Computed values

When CeYCu2Si2 (P-3m1, trigonal) is calculated with DFT (r2SCAN), the nearest-neighbour Cu–Si distance is 2.39 angstrom, the nearest-neighbour Y–Cu distance is 3.04 angstrom and the nearest-neighbour Ce–Si distance is 3.15 angstrom.
When Rb3Tl3HgCl8 (R-3m, rhombohedral) is calculated with r2SCAN+rVV10, the energy offset between the first and second valence bands is 0.00 eV.
We ran DFT (r2SCAN) on Ti2PdPt (P4/mmm) and found that its spectral width of the hyperbolic regime is 0.00 eV and its ⟨ε2^inter⟩ (800–2500 nm) is 39.
When PdNb2O6 (C2/c, monoclinic) is calculated with DFT (r2SCAN), the Pd RMS displacement per axis at 298 K is 0.080 angstrom, the Nb RMS displacement per axis at 298 K is 0.069 angstrom and the O RMS displacement per axis at 298 K is 0.087 angstrom.